{"formula": "La4Bi2O", "sg": "I4/mmm, tetragonal", "case": "(112)-oriented surface", "xc": "RPBE", "RPBE adsorption energy of N [eV]": -2.45}